Heusler Co₂VSn, (110) facet, Co₂VSn termination above Co₂VSn; DFT (r2SCAN); mean in-plane tensile surface stress: 3.5 N/m